Calculated properties

At the SevenNet-l3i5 (machine-learned potential) level, NaCrN2 [I-42d] shows a cell volume (Z = 4) of 216.5 Å³. According to r2SCAN+rVV10, RaNiS2 [Cmcm] has a unit-cell volume of 398.9 Å³, a number of formula units Z of 4 and a volume per atom of 24.93 Å³. At the HSE06 level, MgCaO2 [R-3m] shows a volume of the conventional unit cell (hexagonal axes) of 138.0 Å³ and a number of formula units Z of 3. According to HSEsol, BeGe2Si3As2 [P-4m2] has a unit cell volume (8 atoms) of 157.9 Å³. According to MACE-MPA-0 (machine-learned potential), Ti2TaAl3 [Pmmm] has a unit cell volume of 97.67 Å³ and a number of atoms in the cell of 6. According to r2SCAN+rVV10, Cs2TeS4 [C2/m] has a conventional cell volume (Z = 2) of 448.8 Å³. At the SevenNet-l3i5 (machine-learned potential) level, VRu [Cmmm] (remark: doubtful) shows a unit-cell volume of 109.6 Å³ and a number of formula units Z of 4. At the MACE-MPA-0 (machine-learned potential) level, TiWSi4 [Amm2] (remark: doubtful: it relaxed to a cell whose proportions differ from the given one's by over 8%) shows a cell volume V (12 atoms) of 165.1 Å³ and a volume per atom of 13.76 Å³.